| Crystal | Symmetry | System | Functional | Result |
|---|---|---|---|---|
| ZrGe8Si3Se24 | P1 | (010) surface | r²SCAN+rVV10 | surface energy 0.54 J/m2 |
| Y2Hf2O5Se2 | I4/mmm | substitutional F on the O site, site 8g at 0 0.5 0.1 | r²SCAN with HSE06 band edges | zero phonon line (hole capture at charge -1) 2.24 eV |
| Y6RuRh5 | Cmmm | - | r²SCAN | elastic constant (C11) 174 GPa; elastic constant (C12) 95.3 GPa; elastic constant (C13) 84.2 GPa; elastic constant (C22) 174 GPa; elastic constant (C23) 84.6 GPa; elastic constant (C33) 185 GPa |
| RaCe2Mn2O7 | I4/mmm | - | r²SCAN+U | interband ε2 (3 eV) 0.95; interband ε2 (5 eV) 3.0 |
| Bi3AsTe6 | R3m | - | HSE06 | computed least direct gap 0.68 eV |
| SrCd2Sn2 | P21/m | - | PET-OMat-S (machine-learned potential) | bulk modulus 39 GPa |
| Y4Ru2Ag | R-3m | - | r²SCAN | colour CIELAB (L*) 79; colour CIELAB (a*) 1; colour CIELAB (b*) 5; colour CIELAB (C*) 5 |
| Hf3CrPt12 | P4/mmm | - | r²SCAN | nearest neighbours (Hf–Pt) 2.78 Å; nearest neighbours (Cr–Pt) 2.79 Å; nearest neighbours (Pt–Pt) 2.79 Å |